Calculated properties

r²SCAN gives cubic GaHfNi$_2$ (Fm$\bar{3}$m, No. 225) a net magnetic moment of 0.00 μB/formula unit. r²SCAN gives hexagonal Nb$_3$Na$_2$O$_6$ (P6$_3$/mcm, No. 193) a total spin moment of 0.00 μB/formula unit. r²SCAN predicts that orthorhombic Sn$_3$SiO$_{12}$P$_2$ (P2$_1$2$_1$2$_1$, No. 19) has a magnetic moment per formula unit of 0.00 μB. revPBE predicts that monoclinic molybdenum oxydichloride (C2/m, No. 12) (remark: it relaxed far from the starting structure) has a total spin moment of 0.00 μB/formula unit. r²SCAN gives monoclinic Bi$_5$Pt$_2$ (C2/c, No. 15) a magnetic moment of 0.00 μB/formula unit. r2SCANh predicts that triclinic Hf$_{24}$C$_2$N$_{30}$ (P1, No. 1) has a total spin moment of 0.00 μB/formula unit. r²SCAN gives SrCoSb2S5 (C2/c) a magnetic moment per formula unit of 0.00 μB. GGA-PBEsol predicts that orthorhombic PtCo$_5$ (Cmmm, No. 65) has a net magnetic moment of 8.70 μB/formula unit. r2SCAN+U predicts that cubic ScYF$_6$ (Fm$\bar{3}$m, No. 225) has a net magnetic moment of 0.00 μB/formula unit. r²SCAN predicts that Ho2VO4(PO4) (I-4m2) (remark: 4f moments left out) has a net moment m per formula unit of 0.00 Bohr magnetons. r2SCAN+rVV10 predicts that orthorhombic AlGa$_2$Mn$_3$ (Cmmm, No. 65) (remark: other calculations of this phase find no net moment) has a net moment per formula unit of 8.29 μB. LDA gives MnCdGe2As4 (I-4) (remark: another spin order may be lower) a net magnetic moment of 4.90 μB per formula unit.